Simulation summary

DFT (r2SCAN) run on Zr₄CoCu (space group No. 123) finished: volume of the unit cell (6 atoms) = 114.1 Å³
r2SCAN+rVV10 run on GaSiTe (space group No. 166) finished: volume of the unit cell (hexagonal axes) = 478.8 Å³, number of formula units Z = 6